Computed values

1. YNiAg [Cmcm]: r2SCAN electron-phonon coupling constant λ 0.295, electrons' mean free path at 300 K 7.548 nm
2. W2Mo [Cmmm]: PBEsol electron-phonon coupling constant λ 0.316, electrons' mean free path at 300 K 15.08 nm